According to r²SCAN, Sr3Zn2In4 (C2/m) has an elastic tensor component C$_{11}$ of 68.9 GPa, an elastic tensor component C$_{12}$ of 22.2 GPa, an elastic tensor component C$_{13}$ of 20.4 GPa, an elastic tensor component C$_{22}$ of 98.0 GPa, an elastic tensor component C$_{23}$ of 19.8 GPa and an elastic tensor component C$_{33}$ of 69.9 GPa.

At the r²SCAN level, LiAlCl$_{4}$ (P2$_{1}$/c) shows an elastic tensor component C$_{46}$ of -0.1 GPa.

At the r²SCAN level, NbRuPdPt (Pmmm) shows an elastic tensor component C$_{11}$ of 392 GPa, an elastic tensor component C$_{12}$ of 211 GPa, an elastic tensor component C$_{13}$ of 196 GPa, an elastic tensor component C$_{22}$ of 386 GPa, an elastic tensor component C$_{23}$ of 188 GPa and an elastic tensor component C$_{33}$ of 403 GPa.

According to r²SCAN+rVV10, zincblende MgTe has an elastic tensor component C$_{11}$ of 48.8 GPa, an elastic tensor component C$_{12}$ of 33.3 GPa and an elastic tensor component C$_{44}$ of 18.8 GPa.

According to r²SCAN, Na$_{4}$InSbO$_{6}$ (C2) has an elastic tensor component C$_{11}$ of 205 GPa, an elastic tensor component C$_{12}$ of 66.6 GPa, an elastic tensor component C$_{13}$ of 32.7 GPa, an elastic tensor component C$_{22}$ of 208 GPa, an elastic tensor component C$_{23}$ of 29.3 GPa and an elastic tensor component C$_{33}$ of 154 GPa.

At the r²SCAN+rVV10 level, C$_{8}$H$_{4}$Br$_{2}$O$_{2}$ (C2/c) shows an elastic tensor component C$_{44}$ of 2.6 GPa, an elastic tensor component C$_{55}$ of 11.4 GPa, an elastic tensor component C$_{66}$ of 5.6 GPa, an elastic tensor component C$_{15}$ of -2.7 GPa, an elastic tensor component C$_{25}$ of -1.5 GPa and an elastic tensor component C$_{35}$ of 1.3 GPa.

At the r²SCAN level, Ti$_{4}$NiSb$_{2}$ (I4/mcm) shows an elastic tensor component C$_{11}$ of 167 GPa, an elastic tensor component C$_{12}$ of 42.3 GPa, an elastic tensor component C$_{13}$ of 63.7 GPa, an elastic tensor component C$_{33}$ of 207 GPa, an elastic tensor component C$_{44}$ of 59.0 GPa and an elastic tensor component C$_{66}$ of 58.2 GPa.

At the r²SCAN level, Sc3AsS (Pnma) shows an elastic tensor component C$_{44}$ of 71.3 GPa, an elastic tensor component C$_{55}$ of 45.9 GPa and an elastic tensor component C$_{66}$ of 80.4 GPa.

At the r²SCAN level, Nb$_{5}$Pd (Cmmm) shows an elastic tensor component C$_{44}$ of 56.5 GPa, an elastic tensor component C$_{55}$ of 44.8 GPa and an elastic tensor component C$_{66}$ of 81.7 GPa.

According to r²SCAN+U, double perovskite La$_{2}$MnTiO$_{6}$ has an elastic tensor component C$_{46}$ of 1.1 GPa.

At the r²SCAN level, RuIrTe$_{4}$ (P2/m) shows an elastic tensor component C$_{46}$ of 2.0 GPa.

At the r²SCAN+rVV10 level, C$_{10}$H$_{14}$Cl$_{2}$MnN$_{2}$O$_{2}$ (P-1) shows an elastic tensor component C$_{44}$ of 5.3 GPa, an elastic tensor component C$_{55}$ of 8.6 GPa, an elastic tensor component C$_{66}$ of 6.5 GPa, an elastic tensor component C$_{14}$ of 0.9 GPa, an elastic tensor component C$_{15}$ of -2.6 GPa and an elastic tensor component C$_{16}$ of 0.5 GPa.

According to r²SCAN, Ba$_{2}$BiV$_{3}$O$_{11}$ (P2$_{1}$/c) has an elastic tensor component C$_{46}$ of -4.6 GPa.

According to r²SCAN, RhF$_{4}$ (Fdd2) has an elastic tensor component C$_{44}$ of 23.9 GPa, an elastic tensor component C$_{55}$ of 17.9 GPa and an elastic tensor component C$_{66}$ of 45.5 GPa.

At the r²SCAN level, Sc5Rh2In4 (Pbam) shows an elastic tensor component C$_{44}$ of 52.6 GPa, an elastic tensor component C$_{55}$ of 59.5 GPa and an elastic tensor component C$_{66}$ of 47.6 GPa.

At the r²SCAN+rVV10 level, Y$_{4}$NiTe$_{3}$ (Cmmm) shows an elastic tensor component C$_{11}$ of 108 GPa, an elastic tensor component C$_{12}$ of 30.1 GPa, an elastic tensor component C$_{13}$ of 58.9 GPa, an elastic tensor component C$_{22}$ of 128 GPa, an elastic tensor component C$_{23}$ of 23.0 GPa and an elastic tensor component C$_{33}$ of 109 GPa.